Simulation summary

| compound | symmetry | system | theory | remark | result |
|---|---|---|---|---|---|
| Cu2ZrIn | Fm-3m | - | r²SCAN | - | temperature coefficient of resistivity at 300 K 0.35 % per K; ρ(77 K) 2.9 uOhm cm; lowest 8 nm nanowire resistivity among the three axes at 300 K 27 uOhm cm; current-weighted MFP at 300 K 8.7 nm; τ_Drude (300 K) 12 fs; electronic thermal conductivity κe at 300 K estimated using the Wiedemann-Franz law 48 W/mK |
| FrScO2 | P63/mmc | - | r²SCAN+D3(BJ)-ATM | - | lowest q = 0 optical phonon frequency ν_opt (minus sign if imaginary) 35.82 1/cm; mean high-frequency relative permittivity 4.473; long-wavelength refractive index n∞ averaged over polarisation directions 2.115; birefringence (ne − no) -0.132 |
| TlBa2(OH)7 | C2/c | electrons | HSE06 with spin–orbit coupling | - | thermopower at 900 K for a doping level of 1e+18 cm⁻³ -553 μV/K; thermopower at 900 K for a doping level of 1e+19 cm⁻³ -356 μV/K; thermopower at 900 K for a doping level of 1e+20 cm⁻³ -172 μV/K |
| Zr3Ti4As4 | Immm | - | r²SCAN | - | ρλ figure of merit along the worst transport axis 23.2 ×10⁻¹⁶ Ω m² |
| amorphous Ti0.6Zr0.4O2 | - | - | r²SCAN+rVV10 | a learned potential made the glass | density 4.64 g/cc |
| marcasite-type OsTe2 | - | CB electrons | HSE06 with spin–orbit coupling | - | peak τ-scaled power factor σS²/τ at 300 K under the constraint abs(S) ≥ 100 μV K⁻¹ 5.2 ×10¹⁰ W/(m K² s); peak τ-scaled power factor σS²/τ at 600 K under the constraint abs(S) ≥ 100 μV K⁻¹ 15 ×10¹⁰ W/(m K² s) |
| Mo2N(001)/BaO(100) contact | - | - | r²SCAN+rVV10 with HSE06 band edges | this method failed a lab check: a barrier's change between two metals on one substrate | Schottky barrier to the conduction band 0.16 eV; Schottky barrier to the valence band 3.06 eV |
| Mg3HgS4 | P-43m | magnesium monovacancy (V(Mg)) | r²SCAN with HSE06 band edges | further charges may be stable | zero-phonon line (ZPL) for electron capture at q = -1 1.18 eV; reorganisation energy λ for electron capture by a centre of charge -1 0.70 eV; mean phonon energy Eph for capture of an electron by the -1 charge state 27 meV; Huang–Rhys factor S (lower bound, electron capture, q = -1) 25.5; classical energy barrier to non-radiative electron capture by the defect in charge state -1 0.09 eV; emission maximum assuming radiative electron capture by a center of charge -1 0.49 eV |